DFT results

* monoclinic Ca2 Mg1 O6 Ru1 (C2/m): r2SCAN meta-GGA T_MFA 264 K, paramagnetic Curie temperature θ_p 264 K, spin wave (SW) bandwidth W_SW 115 meV
* LaMg3In2 (C2/m): r2SCAN meta-GGA Fermi-level DOS projected onto La 5d orbitals (per eV per La atom) 0.90, Fermi-level DOS projected onto La 4f orbitals (per eV per La atom) 0.081, Fermi-level DOS projected onto In 5s orbitals (per eV per In atom) 0.032, Fermi-level DOS projected onto In 5p orbitals (per eV per In atom) 0.31
* tetragonal In1 La1 Mg2 (P4/mmm): r2SCAN meta-GGA small-sphere absorption in water over the 400–700 nm range 24 μm²/μm³, small-sphere absorption in water over the 700–1350 nm range 5.4 μm²/μm³
* cubic F6 K2 Mg1 Na1 (Fm-3m): r2SCAN meta-GGA average K Bader charge 0.90 e, average Na Bader charge 0.89 e, average Mg Bader charge 1.78 e, average F Bader charge -0.75 e
* cubic Co7 Ir1 (Fm-3m), neutral missing cobalt atom (next to 12 Co), 32-atom cell: DFT (PBEsol) (remark: doubtful) net magnetic moment of the simulation cell (spin only) 44.14 μ_B
* monoclinic copper(II) hexafluorozirconate (C2/m): r²SCAN+rVV10 (remark: doubtful: it includes the strain energy of another functional's geometry) enthalpy of formation -3.17 eV/atom
* tetragonal Au1 Mn2 N1 Ni1 (P4/mmm): r2SCAN meta-GGA (remark: metallic, and in good metals electrons carry most of the heat) Pugh's ratio B/G 2.13, longitudinal speed of sound 5.01 km s⁻¹, S-wave velocity V_S 2.69 km s⁻¹, average sound speed v_avg 3.01 km s⁻¹, θ_D 387 K, κ_min 1.1 W/(m K)
* Ta5Si3 (110)/InTe (110) interface: r²SCAN+rVV10 ideal work of separation 2.36 J/m^2, shortest interatomic distance across the interface 2.68 Å, ΔΦ (Ta5Si3 relative to InTe) -0.272 eV